Task: estimate the r2SCAN result for CaMg intermetallic (space group Pm-3m).
Answer: unit cell volume 62.68 Å³ and number of formula units Z 1

Q: What does r2SCAN+rVV10 give for Mg(IO3)2·4H2O (space group P21/c)?
A: The unit cell volume (Z = 2) is 436.4 Å³.

Task: estimate the r2SCAN result for Zr4AuZn (space group P4/mmm).
Answer: unit cell volume (6 atoms) 124.3 Å³

Q: What does PET-OMat-S (machine-learned potential) give for Ti3V2Mo (space group Cmmm) (remark: not the ground state)?
A: The unit cell volume is 186.5 Å³ and the number of formula units Z is 2.

Task: estimate the PBEsol result for SrLiAuGeS2Se2 (space group P1).
Answer: unit cell volume (8 atoms) 183.8 Å³ and volume per atom 22.98 Å³

Q: What does PBE+U give for rubidium manganese nickel oxide (Rb3MnNiO4) (space group Cmcm)?
A: The unit cell volume (36 atoms) is 684.0 Å³.

Task: estimate the r2SCAN result for PbGe7O16 (space group Immm).
Answer: unit cell volume 473.8 Å³ and number of formula units Z 2

Q: What does r2SCAN give for Mn3Fe4Co8Zn intermetallic (space group Pm-3m)?
A: The unit cell volume is 184.2 Å³ and the number of atoms in the cell is 16.

Q: What does PBEsol give for AgInS2O8 (space group C2/m)?
A: The unit cell volume is 329.2 Å³ and the number of atoms in the cell is 24.

Task: estimate the SevenNet-l3i5 (machine-learned potential) result for Zr4Ag4AlGa3 intermetallic (space group Imm2).
Answer: unit cell volume 448.1 Å³ and number of atoms in the cell 24

Q: What does EAM (force field) give for Pt2Ag intermetallic (space group P-3m1)?
A: The unit cell volume is 46.03 Å³ and the number of atoms in the cell is 3.

Task: estimate the PBE+D3(BJ) result for indium gallium sulfide (InGaS2) (space group P-6m2).
Answer: unit cell volume 191.0 Å³ and number of atoms in the cell 8

Q: What does PET-MAD-S 1.6 (machine-learned potential) give for Sr2Au6Pb intermetallic (space group Fm-3m)?
A: The unit cell volume is 901.1 Å³ and the number of atoms in the cell is 36.

Task: estimate the PET-OMAD-S (machine-learned potential) result for TaNbCN (space group I-4m2).
Answer: unit cell volume (16 atoms) 171.6 Å³

Q: What does r2SCAN+U give for cadmium zirconium fluoride (CdZrF6) (space group R-3)?
A: The unit cell volume (hexagonal axes) is 417.4 Å³ and the number of atoms in the cell is 24.

Q: What does PBEsol give for Ag2ZnSiS4 (space group I-4)?
A: The unit cell volume is 322.6 Å³ and the number of formula units Z is 2.

Q: What does r2SCAN give for ScCoAl2 intermetallic (space group Fm-3m)?
A: The unit cell volume (Z = 4) is 235.5 Å³.

Q: What does PBEsol give for LaRhAl4Si2 (space group P4/mmm)?
A: The unit cell volume is 142.8 Å³ and the number of atoms in the cell is 8.

Task: estimate the PBEsol result for titanium tin telluride (TiSnTe4) (space group P222_1).
Answer: unit cell volume 354.9 Å³, number of formula units Z 2 and volume per atom 29.57 Å³

Q: What does PBE give for scandium gallium aluminum nitride (ScGaAl2N4) (space group P2/m)?
A: The unit cell volume is 76.55 Å³ and the number of formula units Z is 1.

Q: What does r2SCAN give for L21 TaCo2Al?
A: The unit cell volume is 207.6 Å³ and the number of formula units Z is 4.

Task: estimate the r2SCAN result for EuPt2 (space group Fd-3m).
Answer: unit cell volume 464.6 Å³ and number of atoms in the cell 24

Task: estimate the r2SCAN+U result for potassium barium cobalt oxide (KBa2CoO4) (space group C2/c).
Answer: unit cell volume 596.5 Å³ and number of atoms in the cell 32

Task: estimate the r2SCAN result for ThMgAu2Al intermetallic (space group P4/nmm).
Answer: unit cell volume (10 atoms) 213.3 Å³

Task: estimate the HISS result for Mg3Cd3S4Te2 (space group P3m1).
Answer: unit cell volume 324.9 Å³ and number of formula units Z 1

Q: What does r2SCAN+U give for Eu2AmMoO6 (space group P-1)?
A: The unit cell volume (Z = 1) is 142.4 Å³.

Q: What does OFR2 give for cobalt palladium platinum nitride (CoPdPt2N) (space group P4/mmm)?
A: The unit cell volume (5 atoms) is 64.48 Å³.

Task: estimate the HSEsol result for Li2TiGeO5 (space group P4/nmm).
Answer: unit cell volume (Z = 2) 188.3 Å³

Task: estimate the PBEsol result for palladium gold oxide (PdAuO2) (space group P2/m).
Answer: unit cell volume (4 atoms) 54.13 Å³ and volume per atom 13.53 Å³

Q: What does r2SCAN+rVV10 give for Ca2TeSe (space group P4/nmm)?
A: The unit cell volume is 231.7 Å³, the number of formula units Z is 2 and the volume per atom is 28.96 Å³.

Q: What does SevenNet-0 (machine-learned potential) give for calcium mercury copper oxide (Ca3HgCu2O6) (space group P2/m)?
A: The unit cell volume (12 atoms) is 157.2 Å³ and the volume per atom is 13.10 Å³.

Task: estimate the r2SCAN+rVV10 result for KSrPS4 (space group Pnma).
Answer: unit cell volume 723.0 Å³ and number of formula units Z 4